## Ca2Au2AsP (P3m1)
PBEsol results
conventional cell volume: 126.1 Å³
number of atoms in the cell: 6

## Be2 Hg1 Se4 Zn1 (Cm)
SevenNet-l3i5 (machine-learned potential) results
unit cell volume: 354.9 Å³
number of atoms in the cell: 16
volume per atom: 22.18 Å³

## Nb3CrAl2C2 (P3m1)
PBEsol results
unit cell volume (Z = 1): 107.8 Å³
volume per atom: 13.47 Å³

## Al1 Ir2 Zn1 (P4/mmm)
PBEsol results
conventional cell volume (4 atoms): 53.36 Å³

## LiRhSSe (R3m)
r2SCAN results
unit-cell volume (hexagonal axes): 214.9 Å³
number of atoms in the cell: 12

## In2 O7 Ti2 (Pnma)
r2SCAN results
volume of the unit cell: 492.4 Å³
number of atoms in the cell: 44

## Mo1 Ta8 V3 (I4mm)
r2SCAN results
unit cell volume (Z = 2): 400.4 Å³

## Ni4 Sb4 Sc1 Y3 (P-43m)
MACE-MPA-0 (machine-learned potential) results
unit cell volume (12 atoms): 251.8 Å³

## TaMoB2 (C2)
PBEsol results
cell volume V (Z = 2): 84.96 Å³
volume per atom: 10.62 Å³

## V5Pd (P4/mmm)
PBEsol results
conventional cell volume (6 atoms): 79.92 Å³
volume per atom: 13.32 Å³

## Cd2 Hg1 Mg1 Se4 (Pmm2)
r2SCAN+D3(BJ)+SOC results
volume of the unit cell: 222.3 Å³
number of formula units Z: 1

## In1 K3 P2 (Ibam)
MACE-MPA-0 (machine-learned potential) results
cell volume V (Z = 4): 775.8 Å³

## Al1 B1 N2 (P3m1)
PBE results
volume of the conventional unit cell: 33.41 Å³
number of atoms in the cell: 4

## 1T-NbSe2
GFN1-xTB (tight binding) results
unit cell volume: 51.87 Å³
number of atoms in the cell: 3

## orthorhombic perovskite BaPbO3
r2SCAN results
cell volume (Z = 4): 315.8 Å³

## Ag1 Co1 Ti4 (P4/mmm)
SevenNet-l3i5 (machine-learned potential) results
unit cell volume (Z = 1): 95.28 Å³
volume per atom: 15.88 Å³

## Ga1 Nb2 (I4/mmm)
N12 results
conventional cell volume: 101.2 Å³
number of formula units Z: 2

## Co1 Si1 Tc2 V2 (P-3m1)
r2SCAN results
volume of the unit cell (6 atoms): 76.44 Å³

## marcasite-type CuSe2
r2SCAN results
volume of the unit cell: 117.4 Å³
number of atoms in the cell: 6
volume per atom: 19.56 Å³

## Al3 Ni5 Si2 (I4/m)
PBE results
cell volume: 466.4 Å³
number of atoms in the cell: 40

## A15 Mo3Sn (Pm-3n)
r2SCAN results
unit cell volume (Z = 2): 132.3 Å³

## Bi2 S2 Se1 (R3m)
r2SCAN+D4 results
cell volume V (hexagonal axes, 15 atoms): 409.5 Å³
volume per atom: 27.30 Å³

## Pd2 Ru1 (P-3m1)
PBE results
unit-cell volume: 88.92 Å³
number of atoms in the cell: 6

## AcS (P-6m2)
r2SCAN+rVV10 results
cell volume V (Z = 1): 58.44 Å³
volume per atom: 29.22 Å³